Calculated properties

[r²SCAN] magnesium (Mg) [P6_3/mmc], without spin polarization: calculated band gap = 0.00 eV; vs measured: Mg (phase not stated): band gap 0 eV (a metal, no gap)
[r²SCAN] CrMnNbTa [P4mm]: incompressibility = 218 GPa
[rev-vdW-DF2] Zr2PdAl3 [R-3m]: DOS near EF (about ±0.2 eV) = 0.992 states/eV per atom
[r2SCAN+rVV10] Cl4K2Te [I4/mmm]: electric field gradient Vzz at K = 0.21 ×10²¹ V/m², ηQ(K) = 0.00, K NQCC (absolute value) = 0.308 MHz, max. NQR freq. (K) = 0.154 MHz, electric field gradient Vzz at Te = -162 ×10²¹ V/m², ηQ(Te) = 0.00
[r²SCAN] Ca3CrN3 [Cmcm]: dNN(Cr–N) = 1.75 angstrom, dNN(Ca–N) = 2.37 angstrom
[r²SCAN] B2CIr2Np [I4/mmm]: average Bader charge of Np = 1.81 e, average Bader charge of Ir = -0.64 e, average Bader charge of B = 0.86 e, average Bader charge of C = -2.25 e
[r²SCAN] Al3Au4Sc [R-3m]: dNN(Au–Al) = 2.61 angstrom, dNN(Sc–Au) = 2.90 angstrom
[r²SCAN] AsInO6Zn2 [C2/c]: dNN(As–O) = 1.79 angstrom, dNN(Zn–O) = 1.94 angstrom, dNN(In–O) = 2.11 angstrom